Computed values

Crystal & Symmetry & Theory & Result \\
\hline
Na2CrSe2 & Immm, #71 & r²SCAN+rVV10 & unit cell volume 225.7 Å³; number of formula units Z 2 \\
MoVSe4 & P-6m2, #187 & rev-vdW-DF2 & unit cell volume (6 atoms) 121.7 Å³ \\
NiPdAl3 & P3m1, #156 & r2SCAN & unit cell volume (5 atoms) 73.65 Å³; volume per atom 14.73 Å³ \\
NaMgF3 & Pnma & r²SCAN0 & unit cell volume 217.8 Å³; number of formula units Z 4; volume per atom 10.89 Å³ \\
KNbB2O6 & Cm, #8 & optB86b-vdW & unit cell volume 277.2 Å³; number of atoms in the cell 20 \\
Au2Sb & Fd-3m, #227 & PET-MAD-S 1.6 (machine-learned potential) & unit cell volume (Z = 8) 499.5 Å³; volume per atom 20.81 Å³ \\
BeSiBi2 & I-42d, #122 & PET-OMAD-S (machine-learned potential) & unit cell volume 427.6 Å³; number of atoms in the cell 16; volume per atom 26.73 Å³ \\
Rb2Na2BaP2 & P21/m, #11 & r²SCAN+rVV10 & unit cell volume (Z = 2) 424.5 Å³ \\